Calculated properties

cubic BaFeO₃ [Pm3̄m, No. 221], tantalum-on-barium substitution, on 1 of 8 sublattice sites / PBEsol (remark: doubtful) / energy of substitution 0.3 eV
tetragonal Pd₃AgS₄ [P4₂/m, No. 84], selenium-on-sulfur substitution, on 1 of 16 sublattice sites / LDA (remark: doubtful: it includes the strain energy of another functional's geometry) / energy of substitution 0.4 eV
orthorhombic Sr₂Au₃AgAl₄ [C222, No. 21], cadmium-on-aluminum substitution (site 3 of 3), on 1 of 12 sublattice sites / PBEsol / energy of substitution 0.5 eV
hexagonal Mo₂P₃ [P6̄m2, No. 187], selenium-on-phosphorus substitution (6-fold site), on 1 of 21 sublattice sites / r²SCAN-L (remark: doubtful: it includes the strain energy of another functional's geometry) / energy of substitution 1.6 eV
NiAs-type titanium monosulfide, tin-on-titanium substitution, on 1 of 18 sublattice sites / r2SCAN / energy of substitution 5.0 eV
cubic RaO (radium oxide) [Fm3̄m, No. 225], lanthanum-on-radium substitution, on 1 of 16 sublattice sites / MS-B86bl (remark: doubtful: it includes the strain energy of another functional's geometry) / energy of substitution -0.9 eV
laitakarite (Bi₄Se₃), silver-on-bismuth substitution (3-fold site), on 1 of 16 sublattice sites / rVV10 / energy of substitution 1.0 eV
Mg2CdSe2Te [Cm], Tl substituting for Cd, 1 in 6 / PET-MAD-S 1.6 (machine-learned potential) / energy of substitution 1.3 eV
chalcopyrite-type zinc germanium phosphide, copper-on-germanium substitution, on 1 of 8 sublattice sites / r2SCAN (remark: doubtful) / energy of substitution 1.9 eV
orthorhombic ScFeCo₂Sb₂ [Pmn2₁, No. 31], platinum-on-iron substitution, on 1 of 4 sublattice sites / MACE-MPA-0 (machine-learned potential) / energy of substitution -0.3 eV
hexagonal SrRh₆As₄ [P6̄m2, No. 187], antimony-on-arsenic substitution (9-fold site), on 1 of 12 sublattice sites / HSE06 / energy of substitution 0.4 eV
orthorhombic Zr₂TiIr₂In₃ [Amm2, No. 38], tantalum-on-zirconium substitution, on 1 of 6 sublattice sites / vdW-DF3-opt2 (remark: doubtful: it includes the strain energy of another functional's geometry) / energy of substitution 1.3 eV